Calculated properties

DFT-HSE06 gives Y4P3Sb (space group Cmmm, orthorhombic) (in the unit cell of Y4As3Sb) a lowest zone-center optical phonon frequency (negative if imaginary) of 85.76 cm⁻¹. DFT-r2SCAN gives AlB2N3 (space group Cmc21, orthorhombic) (at 8 GPa) a lowest zone-center optical phonon frequency (negative if imaginary) of 218.8 cm⁻¹, a κl,avg (300 K) of 134.9 W/(m K) and an average lattice thermal conductivity of the isotopically pure crystal at 300 K of 141.8 W/(m K). MACE-MPA-0 (machine-learned potential) predicts that CaMgAu2Ga (space group I-4m2) has a lowest zone-center optical phonon frequency (negative if imaginary) of 56.73 cm⁻¹. HSE12s gives Ni2AuPb (space group P4/mmm, tetragonal) a lowest zone-center optical phonon frequency (negative if imaginary) of 59.13 cm⁻¹. PET-OMat-S (machine-learned potential) predicts that Al4P2AsSb (space group R3m) has a lowest zone-center optical phonon frequency (negative if imaginary) of 47.47 cm⁻¹, a κl,avg (300 K) of 21.10 W/(m K), a phonon thermal conductivity κph in the plane normal to c at 300 K of 27.23 W/(m K) and an average lattice thermal conductivity of the isotopically pure crystal at 300 K of 21.21 W/(m K). DFT-HSE06 predicts that Li5CuO4 (space group C2/m) has a lowest zone-center optical phonon frequency (negative if imaginary) of 262.8 cm⁻¹. DFT-PBEsol gives Ba2ReH7 (space group Cm, monoclinic) a lowest zone-center optical phonon frequency (negative if imaginary) of 48.43 cm⁻¹. DFT-r2SCAN predicts that Mg2PAs3 (space group Cmc21, orthorhombic) has a lowest zone-center optical phonon frequency (negative if imaginary) of 49.25 cm⁻¹. r2SCAN+D3(BJ)-ATM gives YLuV2O8 (space group I-4m2, tetragonal) a lowest zone-center optical phonon frequency (negative if imaginary) of 88.81 cm⁻¹, a ⟨ε∞⟩ of 4.060, a polarization-averaged long-wavelength refractive index of 2.015 and a birefringence (ne − no) of 0.183. r2SCAN+D3(BJ) predicts that V2Pt2S6TeSe (space group Cm, monoclinic) has a lowest zone-center optical phonon frequency (negative if imaginary) of 90.69 cm⁻¹. PET-MAD-S 1.6 (machine-learned potential) gives LiCa2AgI6 (space group R3, rhombohedral) a lowest zone-center optical phonon frequency (negative if imaginary) of 38.45 cm⁻¹. PET-MAD-S 1.6 (machine-learned potential) predicts that Hf4ZrC4 (space group I4/m, tetragonal) has a lowest zone-center optical phonon frequency (negative if imaginary) of 134.9 cm⁻¹. PET-MAD-S 1.6 (machine-learned potential) gives BSi2P (space group I-42d, tetragonal) (at 8 GPa) a lowest zone-center optical phonon frequency (negative if imaginary) of 210.9 cm⁻¹. SOGGA predicts that MgCoO2 (space group P4/mmm, tetragonal) (remark: not the ground state) has a lowest zone-center optical phonon frequency (negative if imaginary) of 198.0 cm⁻¹. PET-MAD-S 1.6+D3(BJ) (machine-learned potential) predicts that Bi4As2S3 (space group P-3m1, trigonal) has a lowest zone-center optical phonon frequency (negative if imaginary) of 20.02 cm⁻¹. PET-MAD-S 1.6 (machine-learned potential) predicts that Rb2LaScS4 (space group P-3m1, trigonal) has a lowest zone-center optical phonon frequency (negative if imaginary) of 47.45 cm⁻¹.